We ran DFT-r2SCAN on TiCo4Cu (F-43m) (remark: doubtful) and found that its magnetic moment is 5.55 μB/formula unit.
When Ti4CoPt (P4/mmm) is calculated with MS0 (remark: another spin order may be lower), the magnetic moment per formula unit is 0.76 μB.
When Ti$_7$Sn$_{16}$TeO$_{48}$ (Cmmm) is calculated with DFT-HSE06, the M$_{tot}$ is 0.00 μB per formula unit.
When C$_{32}$H$_{36}$FeN$_4$ (P$\bar{1}$) is calculated with r2SCAN+rVV10, the total magnetic moment is 2.00 μB per formula unit.
We ran DFT-PBE on Li$_8$CoSe$_6$ (P6$_3$cm) (remark: not the ground state; doubtful) and found that its total spin moment is 3.53 μB per formula unit.
When NiPtTaO$_6$ (P4$_2$nm) is calculated with r2SCAN+U, the total magnetic moment per formula unit is 3.0 μB.
When hexagonal antiperovskite Ba$_3$BiN is calculated with DFT-PBE, the M$_{tot}$ is 0.00 μB per formula unit.
When K$_2$NaCuF$_6$ elpasolite is calculated with DFT-r2SCAN, the magnetic moment is 0.00 μB/formula unit.
When TiRh$_3$Zn$_2$ (P4/nmm) is calculated with DFT-r2SCAN, the net moment is 0.00 μB/formula unit.
When NaMg3Pt2Ga2 (P3m1) is calculated with DFT-PBEsol, the total spin moment is 0.00 μB/formula unit.
We ran r2SCAN+rVV10 on BeCrO$_4$ (P3$_1$21) and found that its total spin moment is 0.00 μB per formula unit.
We ran r2SCAN+U on LiMnFeO$_3$ (C222$_1$) and found that its total spin moment per formula unit is 0.00 μB.
We ran DFT-r2SCAN on Ta2FeGe6 (Immm) and found that its magnetic moment is 1.74 μB/formula unit.
When Zr$_7$Ni$_4$As$_8$ (Pm) is calculated with r2SCAN-L, the magnetic moment per formula unit is 0.00 μB.
We ran r2SCAN+rVV10 on CoFeTe2 (P-3m1) and found that its net moment is 0.00 μB/formula unit.
We ran DFT-HSE06 on double perovskite Ca$_2$InTaO$_6$ and found that its net moment per formula unit is 0.00 μB.